Computed values

NaPuRbS3 (space group P21/m, monoclinic) / r²SCAN+rVV10 shifted to the HSE06 gap / static refractive index n(0) 2.32 / ε∞ 5.36 / RI at 589 nm 2.59 / long-wavelength refractive-index anisotropy 0.336 / Δn(589 nm) 0.659 / direct-transition absorption onset at α = 1 × 10⁴ cm⁻¹ 1.66 eV
Rb2Te2Zn (space group Ibam, orthorhombic) / r²SCAN+rVV10 shifted to the HSE06 gap / static refractive index n(0) 2.19 / ε∞ 4.78 / RI at 589 nm 2.34 / long-wavelength refractive-index anisotropy 0.114 / Δn(589 nm) 0.137 / reciprocal dispersive power 9.8
CaS3Sr2 (space group Immm, orthorhombic) / r²SCAN+rVV10 shifted to the HSE06 gap / static refractive index n(0) 2.09 / ε∞ 4.39 / RI at 589 nm 2.17 / long-wavelength refractive-index anisotropy 0.002 / Δn(589 nm) 0.002 / reciprocal dispersive power 19
Cu3O16P4Pb3 (space group C2/c, monoclinic) / r²SCAN shifted to the HSE06 gap / static refractive index n(0) 1.81 / ε∞ 3.29 / RI at 589 nm 1.85 / long-wavelength refractive-index anisotropy 0.067 / Δn(589 nm) 0.077 / reciprocal dispersive power 30
Br6ReTl2 (space group P-1, triclinic) / r²SCAN+rVV10 shifted to the HSE06 gap / static refractive index n(0) 2.25 / ε∞ 5.08 / RI at 589 nm 2.41 / long-wavelength refractive-index anisotropy 0.061 / Δn(589 nm) 0.077 / direct-transition absorption onset at α = 1 × 10⁴ cm⁻¹ 2.69 eV
Ca4Fe3MnO10 (space group P21/c, monoclinic) / r²SCAN+U shifted to the HSE06 gap / static refractive index n(0) 2.03 / ε∞ 4.12 / RI at 589 nm 2.11 / long-wavelength refractive-index anisotropy 0.041 / Δn(589 nm) 0.048 / reciprocal dispersive power 17
CuH2C10O4F12 (space group P-1, triclinic) / r²SCAN+rVV10 shifted to the HSE06 gap / static refractive index n(0) 1.59 / ε∞ 2.53 / RI at 589 nm 1.62 / long-wavelength refractive-index anisotropy 0.261 / Δn(589 nm) 0.306 / reciprocal dispersive power 25
Bi2Ge2Se5 (space group P-3m1, trigonal) / r²SCAN shifted to the HSE06 gap + spin-orbit coupling / static refractive index n(0) 5.27 / ε∞ 27.8 / RI at 589 nm 5.49 / long-wavelength refractive-index anisotropy 0.389 / Δn(589 nm) 0.181 / direct-transition absorption onset at α = 1 × 10⁴ cm⁻¹ 0.58 eV
C13H10BrNO2 (space group P-1, triclinic) / r²SCAN+rVV10 shifted to the HSE06 gap / static refractive index n(0) 1.88 / ε∞ 3.52 / RI at 589 nm 1.97 / long-wavelength refractive-index anisotropy 0.444 / Δn(589 nm) 0.561 / reciprocal dispersive power 11
Rb2OsBr4F2 (space group C2/m) / r²SCAN+rVV10 shifted to the HSE06 gap / static refractive index n(0) 1.83 / ε∞ 3.34 / RI at 589 nm 1.89 / long-wavelength refractive-index anisotropy 0.190 / Δn(589 nm) 0.236 / direct-transition absorption onset at α = 1 × 10⁴ cm⁻¹ 3.11 eV
K2S2TeTi (space group Cmcm, orthorhombic) / r²SCAN+rVV10 shifted to the HSE06 gap / static refractive index n(0) 2.49 / ε∞ 6.22 / RI at 589 nm 3.22 / long-wavelength refractive-index anisotropy 0.330 / Δn(589 nm) 1.406 / direct-transition absorption onset at α = 1 × 10⁴ cm⁻¹ 1.94 eV
Ac2MoO6Y (space group P21/c, monoclinic) / r²SCAN+U shifted to the HSE06 gap / static refractive index n(0) 2.17 / ε∞ 4.69 / RI at 589 nm 2.23 / long-wavelength refractive-index anisotropy 0.021 / Δn(589 nm) 0.022 / reciprocal dispersive power 24